[PBEsol] trigonal Y6O6TeS2 (P-31m, no. 162): unit cell volume = 253.5 Å³, number of atoms in the cell = 15, volume per atom = 16.90 Å³
[r2SCAN] Hf6C (P-31m): unit cell volume = 141.2 Å³, number of atoms in the cell = 7
[rev-vdW-DF2] CoNbSe4 (P-6m2): unit cell volume (6 atoms) = 117.7 Å³
[PET-MAD-S 1.6 (machine-learned potential)] B3 magnesium monoxide: unit-cell volume = 95.23 Å³, number of formula units Z = 4
[r2SCAN] orthorhombic B5P2AsSb2 (Imm2, no. 44): volume of the unit cell = 289.2 Å³, number of atoms in the cell = 20
[r2SCAN+D3(BJ)] MgAg2GeS4 (I-42m): volume of the unit cell = 352.3 Å³, number of atoms in the cell = 16
[r2SCAN+rVV10] hcp copper: unit cell volume = 22.60 Å³, number of atoms in the cell = 2, volume per atom = 11.30 Å³
[r2SCAN50] trigonal calcium tin telluride (Ca2SnTe3) (P-3m1, no. 164): unit cell volume (Z = 1) = 194.8 Å³
[r2SCAN] cubic SrTiO3 (Pm-3m): unit cell volume = 59.97 Å³, number of atoms in the cell = 5, volume per atom = 11.99 Å³
[PBEsol] tetragonal Pb5SSe2Te2 (I4mm, no. 107): cell volume = 602.6 Å³, number of atoms in the cell = 20
[PET-MAD-S 1.6 (machine-learned potential)] monoclinic CuTe2S (Cm, no. 8): cell volume V = 193.6 Å³, number of formula units Z = 2
[rSCAN] orthorhombic titanium tungsten nitride (TiWN2) (Pmm2, no. 25): unit-cell volume = 39.37 Å³, number of atoms in the cell = 4
[PBEsol] tetragonal calcium titanium lead oxide (Ca2TiPbO6) (P4/mmm, no. 123): cell volume V = 131.0 Å³, number of formula units Z = 1, volume per atom = 13.10 Å³
[optB86b-vdW] tetragonal tin difluoride: volume of the conventional unit cell (Z = 4) = 213.6 Å³
[LAK] monoclinic TiCl4 (tetrachlorotitanium) (P2_1/c, no. 14): unit-cell volume (Z = 4) = 574.4 Å³
[PBEsol] hexagonal sodium scandium telluride (NaScTe2) (P6_3/mmc, no. 194): unit cell volume (8 atoms) = 227.7 Å³
[PBEsol] AgMn2SbTe4 (I-42m) (remark: not the ground state): unit cell volume = 518.8 Å³, number of formula units Z = 2
[HSE06] CaAu2P4 (I4/mmm): volume of the conventional unit cell = 292.2 Å³, number of atoms in the cell = 14
[HSE06] tetragonal intermetallic In2SnPb (I-4m2, no. 119): unit-cell volume (8 atoms) = 224.2 Å³
[optB88-vdW] rhombohedral GeIn2Te4 (R3m, no. 160): unit cell volume (hexagonal axes, Z = 3) = 650.1 Å³, volume per atom = 30.96 Å³
[rev-vdW-DF2] α-SnS (Pnma): unit cell volume (Z = 4) = 198.6 Å³
[r2SCAN] trigonal magnesium titanium oxide (Mg3Ti2O5) (P-3m1, no. 164): cell volume (10 atoms) = 93.40 Å³
[r2SCAN] cubic intermetallic IrAg7 (Fm-3m, no. 225): cell volume V = 536.8 Å³, number of formula units Z = 4
[LDA] cubic HfZr3Co4Ni4In4 (P-43m, no. 215) (remark: doubtful): unit cell volume = 231.4 Å³, number of formula units Z = 1